[hybrid DFT (HSE06)] ZnBaF4 (No. 36): calculated band gap = 7.14 eV
[DFT (r2SCAN)] Cs3NaBe2F8 (P-3m1): energy above hull = 5 meV/atom, cohesive energy = 4.56 eV/atom, density = 4.11 g/cm³
[r²SCAN+rVV10] amorphous boron-carbon-nitrogen (26 at.% B, 65 at.% C and 9 at.% N, 2.812 g/cc) (remark: a learned potential made the glass; this method failed its lab check; its conductivities tend to be low): Allen-Feldman thermal conductivity (600 K) = 3.09 W/(m K)
[HSEsol] SnFeAgSe4 (No. 74), +2% equibiaxial strain in (001): largest spin moment on one atom = 1.388 μB
[DFT (r2SCAN)] Sc6C2AsS3 (No. 12): colour CIELAB (L*) = 68, colour CIELAB (a*) = -2, colour CIELAB (b*) = 5, colour CIELAB (C*) = 5
[DFT (PBEsol)] CuAuPd6 (No. 123): volume = 14.5 Å³/atom
[r²SCAN + SOC] SrH2 (P63/mmc), electrons: Seebeck coefficient at 900 K (doping 1e+18 per cm³) = -653 μV/K, Seebeck coefficient at 900 K (doping 1e+19 per cm³) = -456 μV/K, Seebeck coefficient at 900 K (doping 1e+20 per cm³) = -262 μV/K, Seebeck coefficient at 900 K (doping 1e+21 per cm³) = -99 μV/K
[PET-OMat-S (machine-learned potential)] AlRhU (No. 189): formation energy = -0.56 eV/atom
[DFT (r2SCAN)] K2SeS2O6 (No. 14): r2SCAN gap without the coupling = 3.51 eV
[DFT (r2SCAN)] Ta3Nb2VAs3P3 (C2), +4.5% uniaxial strain along [001]: calculated band gap = 0.00 eV
[hybrid DFT (HSE06)] amorphous TeO2, vanadium at the Te position, mean of the individual site values (remark: this method failed its lab check; a learned potential made the glass; the carrier often lies away from the defect): transition level above valence band (-1/-2) = 3.00 eV, transition level below conduction band (-1/-2) = 0.93 eV, transition level above valence band (0/-2) = 2.67 eV, transition level below conduction band (0/-2) = 1.25 eV
[r²SCAN+D4] Au3BaSi (No. 221): density of states within about 0.2 eV of the Fermi level = 0.295 states/eV per atom
[DFT (r2SCAN)] lead-tin yellow type I (SnPb2O4) (No. 135): electrons per atom (filled shells, Sn 5p) = 0.9, band centre from the valence band top (filled shells, Sn 5p) = -3.97 eV, electrons per atom (filled shells, O 2p) = 5.0, band centre from the valence band top (filled shells, O 2p) = -2.54 eV
[r²SCAN+rVV10] Rb2SrBe2H8 (R-3m): nearest neighbours (Be–H) = 1.44 Å, nearest neighbours (Sr–H) = 2.52 Å, nearest neighbours (Rb–H) = 2.78 Å
[DFT (r2SCAN)] PuCa3N4 (No. 12): energy above hull = 0.0 meV/atom, cohesive energy = 4.85 eV/atom, density = 5.98 g/cm³, formation energy with spin-orbit coupling = -1.315 eV/atom
[r²SCAN+U+rVV10] VNa3Br6 (No. 5): volume = 27.9 Å³/atom
[HSE06 + SOC] Bi4SeS5 (No. 12): undoped Seebeck coefficient with scattering by density of states (300 K) = -764 μV/K, undoped Seebeck coefficient with scattering by density of states (600 K) = -402 μV/K, undoped Seebeck coefficient with scattering by density of states (900 K) = -274 μV/K
[DFT (r2SCAN)] AgZn4Ga (C2/c): reflectance (450 nm) = 82 %, reflectance (550 nm) = 81 %, reflectance (633 nm) = 80 %, reflectance (650 nm) = 80 %
[GW (G₀W₀@r²SCAN+U)] Ruddlesden–Popper Cr3Sr4O10: quasiparticle weight at valence top = 0.67, quasiparticle weight at conduction bottom = 0.64
[DFT (r2SCAN)] MgS (No. 160), T = 600 K: median free path (heat carriers) = 25 nm, median speed (heat carriers) = 3.3 km/s, median lifetime (heat carriers) = 6.6 ps
[HSE06 + SOC] AlCdAgTe3 (No. 8): undoped Seebeck coefficient (best conducting, 600 K) = -226 μV/K, undoped Seebeck coefficient (best conducting, 900 K) = -183 μV/K, undoped Seebeck coefficient (second, 600 K) = -694 μV/K, undoped Seebeck coefficient (second, 900 K) = -429 μV/K, undoped Seebeck coefficient (third, 600 K) = -1059 μV/K, undoped Seebeck coefficient (third, 900 K) = -732 μV/K
[DFT (r2SCAN)] RuLiRb2F6 (No. 225): field gradient Vzz (F) = 12.9 ×10²¹ V/m², field gradient's asymmetry (F) = 0.00
[r²SCAN+U] NiZn2O4 (No. 91): shear modulus = 71 GPa, Young's modulus = 188 GPa
[DFT (r2SCAN)] Ir3SrBa4O12 (No. 12): formation energy = -2.06 eV/atom
[DFT (r2SCAN)] GaTi4Si7 (No. 119): volume = 14.4 Å³/atom
[DFT (r2SCAN)] Bi2Ir3S2 (No. 12): interband ε2 (0.5 eV) = 27, interband ε2 (0.75 eV) = 18, interband ε2 (1 eV) = 21, interband ε2 (1.25 eV) = 23, interband ε2 (1.5 eV) = 16, interband ε2 (2 eV) = 16
[DFT (r2SCAN)] Al5Zr3 (No. 139): unscreened plasma energy of free electrons = 4.26 eV, least unscreened plasma energy over polarisations = 3.29 eV, lowest plasmon = 16.41 eV, sunlight absorbed by an opaque piece = 43 %, daylight through a 10 nm film = 19 %, width of hyperbolic range = 0.00 eV
[r²SCAN + SOC] ZnSrSi (No. 194) (remark: The undoped crystal's own electrons and holes change the coefficient by 10 μV/K or more up to 10²⁰ per cm³ at 300 K, up to 10²⁰ at 600 K and up to 10²¹ at 900 K, and the second set's often at heavier doping and lower temperature too. Those values, of which some even have their sign reversed, hang on the overlap, and on giving electrons and holes the same relaxation time. r2SCAN can close a real gap. HSE06 gives these bands no gap): undoped Seebeck coefficient (600 K) = -11 μV/K
[DFT (r2SCAN)] NbTiP (No. 62): states at the Fermi level = 0.46 per eV per atom
[DFT (r2SCAN)] AgMgGaF6 (P-31c): rms displacement at 298 K (F, c) = 0.144 Å, rms displacement at 298 K (F, perpendicular to c) = 0.124 Å
[hybrid DFT (HSE06)] Sr2RhSnO6 (P21/c): calculated band gap = 1.52 eV
[HISS] Au2AgRbSe2 (No. 12): calculated band gap = 2.28 eV